Computed values

crystal; space group; functional; clamped-ion permittivity ε∞ computed with the r2SCAN functional
RbSeH; P4/nmm; DFT (r2SCAN); 3.29